Calculated properties

## Tl3AgCr4O14 [C2/c, monoclinic]
r²SCAN results
principal component of the electric field gradient at the silver site: -3.15 ×10²¹ V/m²
electric field gradient asymmetry η at the silver nucleus: 0.33

## LaAg3Ga3 [P2_1/m, monoclinic]
r²SCAN results
principal component of the electric field gradient at the lanthanum site: 3.62 ×10²¹ V/m²
electric field gradient asymmetry η at the lanthanum nucleus: 0.71
magnitude of the La quadrupole coupling constant: 18.0 MHz
highest NQR transition frequency for La: 3.66 MHz

## MgCo4O8 [R3m, rhombohedral]
r²SCAN+U results
principal component of the electric field gradient at the magnesium site: -1.46 ×10²¹ V/m²
electric field gradient asymmetry η at the magnesium nucleus: 0.00
magnitude of the Mg quadrupole coupling constant: 7.04 MHz
highest NQR transition frequency for Mg: 2.11 MHz

## KAgTiSe3 [P2_1/m, monoclinic]
r²SCAN+rVV10 results
principal component of the electric field gradient at the titanium site: -2.82 ×10²¹ V/m²
electric field gradient asymmetry η at the titanium nucleus: 0.25
magnitude of the Ti quadrupole coupling constant: 16.8 MHz
highest NQR transition frequency for Ti: 3.58 MHz

## BaMg11Ag [C2/m]
r²SCAN results
principal component of the electric field gradient at the barium site: 3.66 ×10²¹ V/m²
electric field gradient asymmetry η at the barium nucleus: 0.05
magnitude of the Ba quadrupole coupling constant: 20.9 MHz
highest NQR transition frequency for Ba: 10.4 MHz
principal component of the electric field gradient at the silver site: -1.68 ×10²¹ V/m²
electric field gradient asymmetry η at the silver nucleus: 0.51

## Y3Ga4Si2 [C2/m, monoclinic]
r²SCAN results
principal component of the electric field gradient at the silicon site: -1.35 ×10²¹ V/m²
electric field gradient asymmetry η at the silicon nucleus: 0.37

## LaNb2Ga4 [I4/mmm, tetragonal]
r²SCAN results
principal component of the electric field gradient at the lanthanum site: 9.44 ×10²¹ V/m²
electric field gradient asymmetry η at the lanthanum nucleus: 0.00
magnitude of the La quadrupole coupling constant: 47.0 MHz
highest NQR transition frequency for La: 10.1 MHz
principal component of the electric field gradient at the niobium site: -8.11 ×10²¹ V/m²
electric field gradient asymmetry η at the niobium nucleus: 0.00

## C3H5N2NaO4S [P2_1/c, monoclinic]
r²SCAN+rVV10 results
principal component of the electric field gradient at the sodium site: 0.46 ×10²¹ V/m²
electric field gradient asymmetry η at the sodium nucleus: 0.81
magnitude of the Na quadrupole coupling constant: 1.16 MHz
highest NQR transition frequency for Na: 0.641 MHz
principal component of the electric field gradient at the sulfur site: -0.57 ×10²¹ V/m²
electric field gradient asymmetry η at the sulfur nucleus: 0.58